orthorhombic Nb2Sr2O7 (Cmc2_1) by PBEsol -> volume of the unit cell 604.1 Å³, number of atoms in the cell 44
tetragonal Tl2TeBr6 (P4/mnc) by r2SCAN0 -> volume of the conventional unit cell (Z = 2) 609.1 Å³